Calculations on Os2PtZr3 (space group #164) with r²SCAN yield an E_f of -0.7 eV atom⁻¹.